strontium hypophosphite (space group C2/c), temperature: 300 K / r²SCAN+rVV10 / κ$_L$: 2.9 W m⁻¹ K⁻¹ / lattice contribution to thermal conductivity in the isotopically pure limit: 2.9 W m⁻¹ K⁻¹ / polycrystalline lattice thermal conductivity (100 nm grain size): 2.3 W m⁻¹ K⁻¹ / C$_V$ per unit volume: 1.83 MJ/(m³ K)
LuScTi$_4$Ni$_8$Pd$_{10}$ (space group P4/mmm) / r²SCAN / cell volume per atom: 14 A^3/atom
Ag$_8$Au$_2$Zn (space group C2/m) / r²SCAN / Drude plasma energy ħΩ_p: 7.59 eV / RMS Fermi velocity: 12.1 ×10⁵ m/s / product of resistivity and mean free path: 10.8 ×10⁻¹⁶ Ω m² / smallest principal plasma frequency: 7.39 eV / largest principal plasma frequency: 7.74 eV / ρλ along the most favorable axis: 10.5 ×10⁻¹⁶ Ω m²
Na$_8$Fe$_2$O$_7$ (space group P2$_1$/c) / HSE / magnitude of the largest Fe magnetic moment within atomic spheres: 3.75 μB / magnitude of the largest O magnetic moment within atomic spheres: 0.20 μB
TlCu$_4$S$_3$ (space group P4/mmm) / r²SCAN / average Bader volume of Tl: 27.9 Å³ / average Bader volume of Cu: 12.2 Å³ / average Bader volume of S: 21.1 Å³
Co$_5$Ni$_2$In$_{11}$ (space group F222), double counting: fixed, bands: pbesol, kelvin: 600 / PBEsol+DMFT at 600 K with a fixed double counting, paramagnetic / DMFT gap in the paramagnetic phase: 0.0 eV / ratio of the DMFT effective mass to the band mass: 2.12 / linear specific-heat coefficient γ (DMFT, per f.u.): 110.2 mJ/(mol K²) / largest long-time local moment (z component, paramagnetic DMFT): 0.93 μB / maximum root-mean-square z component of the instantaneous local moment in DMFT: 1.61 μB
Sr$_8$IrAu$_2$ (space group C2/m) / r²SCAN+rVV10 / exfoliation energy (E$_{exf}$): 43.0 meV/Å² / E$_{exfoliation}$: 244 meV per atom / N(E$_F$) of the monolayer: 0.64 per eV per atom / monolayer work function: 2.67 eV / monolayer thickness between outermost atomic centers: 5.16 Å
C$_{10}$H$_{18}$N$_2$O$_5$ (space group P2$_1$) / r²SCAN+rVV10 / distance to the convex hull: 104 meV per atom / cohesive energy (E$_{coh}$): 4.54 eV per atom / ρ: 1.45 g/cm^3